DFT results

HoCo2Ge2 in I4/mmm, tetragonal by r2SCAN -> permittivity at 633 nm (ε1) 1.9, permittivity at 633 nm (ε2) 14